## NiCoLaAs2 (I-4m2, tetragonal), ε_[001] = -1%, uniaxial
DFT (PBEsol) results
lowest optical phonon at the zone centre (negative if imaginary): 23.54 cm⁻¹